Simulation summary

crystal, symmetry, method, result
S2Se2VW, P-6m2, rVV10, cell volume V 118.4 Å³; number of atoms in the cell 6
niobium tantalum oxide (Nb3TaO8), Cmmm, PET-OMat-S (machine-learned potential), unit cell volume 293.6 Å³; number of formula units Z 2
lead cadmium fluoride (Pb2CdF6), Immm, DFT-r2SCAN, conventional cell volume 284.0 Å³; number of atoms in the cell 18
Al2B4N5As, R3, N12, "unit cell volume (hexagonal axes, Z = 3) 317.2 Å³"